[r2SCAN] Nb5In2 (C2/m): energy of formation = 0.0 eV per atom